Computed values

Rb2AlPu3O12 (space group R-3m) / r2SCAN shifted to the HSE06 gap / calculated onset above band gap: 0.03 eV / onset of direct absorption at 10 per μm: 2.42 eV / direct absorption at 589 nm: 0.00 per μm / efficiency of an ideal solar cell 0.5 μm thick by direct absorption: 14.4 %
CsP7 (space group Pbcm, #57) / r2SCAN+rVV10 shifted to the HSE06 gap / calculated onset above band gap: 0.80 eV / onset of direct absorption at 10 per μm: 3.27 eV / direct absorption at 589 nm: 0.011 per μm / efficiency of an ideal solar cell 0.5 μm thick by direct absorption: 8.2 %
Na2CeCoF8 (space group P2/m) / r2SCAN+U shifted to the HSE06 gap / calculated onset above band gap: 0.22 eV / onset of direct absorption at 10 per μm: 3.92 eV / direct absorption at 589 nm: 1.6 per μm / efficiency of an ideal solar cell 0.5 μm thick by direct absorption: 14.5 %
LiAgS4O14 (space group P-1) / r2SCAN shifted to the HSE06 gap / calculated onset above band gap: 0.01 eV / onset of direct absorption at 10 per μm: 2.38 eV / direct absorption at 589 nm: 0.00 per μm / efficiency of an ideal solar cell 0.5 μm thick by direct absorption: 15.2 %
V3O7 (space group Pmmn) / r2SCAN+U+rVV10 shifted to the HSE06 gap / calculated onset above band gap: 0.24 eV / onset of direct absorption at 10 per μm: 2.43 eV / direct absorption at 589 nm: 0.00 per μm / efficiency of an ideal solar cell 0.5 μm thick by direct absorption: 10.3 %
CsPuTeO6 (space group Imma, #74) / r2SCAN shifted to the HSE06 gap / calculated onset above band gap: 0.09 eV / onset of direct absorption at 10 per μm: 2.76 eV / direct absorption at 589 nm: 0.00 per μm / efficiency of an ideal solar cell 0.5 μm thick by direct absorption: 15.8 %
In2Se2S (space group C2/m, #12) / r2SCAN+rVV10 shifted to the HSE06 gap / calculated onset above band gap: 0.21 eV / onset of direct absorption at 10 per μm: 2.83 eV / direct absorption at 589 nm: 0.00 per μm / efficiency of an ideal solar cell 0.5 μm thick by direct absorption: 16.3 %
YS2Br2 (space group P-1, #2) / r2SCAN+rVV10 shifted to the HSE06 gap / calculated onset above band gap: 0.05 eV / onset of direct absorption at 10 per μm: 3.21 eV / direct absorption at 589 nm: 0.00 per μm / efficiency of an ideal solar cell 0.5 μm thick by direct absorption: 8.4 %